Fm-3m Cu(111) on P63/mmc InGaO3(0001) by r2SCAN+rVV10 (remark: this method failed a lab check: work of separation) -> work of separation 1.11 J/m²